DFT results

Calculations on HfZrVTe6 [Cm] with r2SCAN+rVV10 yield a unit-cell volume (Z = 2) of 525.9 Å³.